- In6Ga8Sn (R-3): DFT-r2SCAN indium electric field gradient (Vzz) -5.65 ×10²¹ V/m², electric field gradient asymmetry η at the indium nucleus 0.54, size of the In NMR quadrupolar coupling CQ 106 MHz, maximum indium nuclear quadrupole resonance (NQR) frequency 17.2 MHz, tin electric field gradient (Vzz) -6.74 ×10²¹ V/m², electric field gradient asymmetry η at the tin nucleus 0.00
- double perovskite He₂CaZrF₆: r²SCAN shifted to the HSE06 gap absorption threshold for vertical transitions at α = 10 μm⁻¹ 9.72 eV, α_direct at λ = 589 nm 0.00 per μm, ideal solar conversion efficiency of a 0.5 micron thick PV cell without phonon-assisted absorption 0.0 %
- LaAu₅Al₂ (Immm, no. 71): DFT-r2SCAN Drude plasma frequency 4.83 eV, root-mean-square Fermi velocity 6.96 ×10⁵ m/s, figure of merit ρ0λ 15.3 ×10⁻¹⁶ Ω m², minimum unscreened plasma frequency 4.37 eV, largest principal plasma frequency 5.45 eV, ρλ along the most favorable axis 12.1 ×10⁻¹⁶ Ω m²
- CuPt-ordered GaAlAs₂ (R3m, no. 160): r²SCAN + SOC intrinsic thermopower at 900 K with a scattering rate proportional to the density of states -682 μV/K
- SrAu₄In₄ (P4₂/nmc, no. 137): DFT-r2SCAN ρ × λ (worst axis) 23.1 ×10⁻¹⁶ Ω m²
- KY(SO₄)₂ (P3̄, no. 147): DFT-r2SCAN energy offset between the first and second valence bands 0.00 eV
- InAlTe₃ (Cc, no. 9): r²SCAN+rVV10 F_vib(50 K) 24 meV per atom, F_vib(100 K) 17 meV per atom, F_vib(200 K) -11 meV per atom, F_vib(298 K) -49 meV per atom, F_vib(600 K) -210 meV per atom, F_vib(1000 K) -484 meV per atom
- MoAs (I4₁md, no. 109): LAK electronic density of states near the Fermi level (within about 0.4 eV) 0.613 states/eV per atom